Calculated properties

ZnTiGa₂ (space group P4/mmm) was studied in HSE03, where its volume of the unit cell equals 60.32 Å³ and its number of formula units Z equals 1. C11H14N2O2 (space group C2/c) was studied in r²SCAN+rVV10, where its volume of the unit cell equals 988.3 Å³ and its number of atoms in the cell equals 116. Ta₂Ge (space group I4/mcm) was studied in HSE, where its volume of the unit cell (Z = 4) equals 200.4 Å³. Al2In2PAsSb2 (space group Fmm2) was studied in PET-OMat-S (machine-learned potential), where its volume of the unit cell equals 922.1 Å³, its number of atoms in the cell equals 32 and its volume per atom equals 28.81 Å³. Within GGA-PBE, V3Fe3Sn2 (space group P-6m2) is found to have a volume of the unit cell of 117.8 Å³ and a number of formula units Z of 1. LaCu₄In₂ (space group I4/mmm) was studied in GGA-PBEsol, where its volume of the unit cell (Z = 2) equals 242.6 Å³. t-selenium was studied in DFT-LDA, where its volume of the unit cell equals 69.04 Å³, its number of atoms in the cell equals 3 and its volume per atom equals 23.01 Å³. In₄AlAs₄Sb (space group R3m) was studied in PET-OMat-S (machine-learned potential), where its volume of the unit cell (hexagonal axes) equals 892.4 Å³ and its number of formula units Z equals 3.